Simulation summary

Compound & Symmetry & Functional & MFP below which phonons contribute 50% of κ_lat at 300 K (HSE06, BTE) [nm] & Four-phonon scattering fraction for heat-carrying phonons at 300 K (BTE, HSE06) [%] \\
\hline
TiV₂O₄ & Fd3̄m & HSE06 & 81.9 & 7.8 \\